| crystal | symmetry | system | theory | remark | result |
|---|---|---|---|---|---|
| Ta11Cr | Cmmm | (001) plane strained biaxially by +1.6% | r2SCAN | - | lattice parameter a 4.708 Å; b lattice parameter 14.10 Å; cell length c 6.436 Å; calculated density 15.88 g/cm3; mean nearest-neighbour distance 2.799 Å; smallest first-neighbour distance of chromium 2.751 Å |
| Sc3SbTe2 | Immm | - | r2SCAN+D3(BJ)+SOC | doubtful: it includes the strain energy of another functional's geometry | formation energy from the elements -1.29 eV per atom |
| ordered BaSe0.25S0.75 | P2/m | at T = 600 K | r2SCAN+rVV10 | - | median phonon MFP for thermal transport 16 nm; median group velocity of heat-carrying phonons 2.1 km s⁻¹; median lifetime of the phonons responsible for heat conduction 6.8 ps |
| LaMg6Cu2 | P4/mmm | - | r2SCAN | - | unscreened Drude plasma energy 5.56 eV; lowest unscreened intraband plasma energy over electric-field directions 4.64 eV; lowest volume plasmon energy E_p 11.12 eV; quasi-static Q_LSPR (−ε_1/ε_2) at 633 nm 1.0; solar absorptance α_s (opaque) 22 %; VLT (10 nm film) 23 % |
| C10H18Cu2N4O10 | P-1 | - | r2SCAN+rVV10 shifted to the HSE06 gap | - | static index of refraction (electronic only) 1.68; optical permittivity ε_opt 2.83; RI at 589 nm 1.71; birefringence Δn at long wavelengths 0.203; 589 nm birefringence 0.226; reciprocal dispersive power 32 |
| Cs3MnF5 | I4/mcm | - | r2SCAN+U | - | mean combined spin moment of each Mn atom and the polarization it induces 5 μ_B |
| Y3AlN2 | P63/mmc | - | r2SCAN | - | V_zz(Al) -6.40 ×10²¹ V/m²; EFG asymmetry parameter η at the Al site 0.00; Al quadrupolar coupling magnitude 22.7 MHz; position of the highest-frequency peak in the aluminum NQR spectrum 6.80 MHz; V_zz(N) 0.32 ×10²¹ V/m²; EFG asymmetry parameter η at the N site 0.00 |
| LaV0.25As0.75O4 | P21/c | random alloy | r2SCAN | - | average V–O bond length 1.71 Å; average As–O bond length 1.69 Å |